Computed values

| crystal | space group | theory | result |
|---|---|---|---|
| TlPd2 | Pnma | r2SCAN meta-GGA | 4d orbital population per Pd atom (occupied states) 9.4; occupied Pd 4d band center relative to the Fermi level -2.56 eV; 6s orbital population per Tl atom (occupied states) 1.3; occupied Tl 6s band center relative to the Fermi level -7.10 eV; 6p orbital population per Tl atom (occupied states) 1.8; occupied Tl 6p band center relative to the Fermi level -3.44 eV |
| Sn3InAu4 | P2/c | r2SCAN meta-GGA | 5s orbital population per Sn atom (occupied states) 1.7; occupied Sn 5s band center relative to the Fermi level -6.98 eV; 5p orbital population per Sn atom (occupied states) 2.5; occupied Sn 5p band center relative to the Fermi level -3.47 eV |
| Pd5La3Ge | Imma | r2SCAN meta-GGA | 5d orbital population per La atom (occupied states) 2.0; occupied La 5d band center relative to the Fermi level -2.40 eV; 4f orbital population per La atom (occupied states) 0.2; occupied La 4f band center relative to the Fermi level -2.25 eV; 4d orbital population per Pd atom (occupied states) 9.3; occupied Pd 4d band center relative to the Fermi level -3.11 eV |
| Sr2GaTaO6 | Fm-3m | r2SCAN meta-GGA | 4s orbital population per Ga atom (occupied states) 0.5; centroid of the occupied Ga 4s PDOS (E_VBM = 0) -6.33 eV; 4p orbital population per Ga atom (occupied states) 0.7; centroid of the occupied Ga 4p PDOS (E_VBM = 0) -4.06 eV; 5d orbital population per Ta atom (occupied states) 2.4; centroid of the occupied Ta 5d PDOS (E_VBM = 0) -3.69 eV |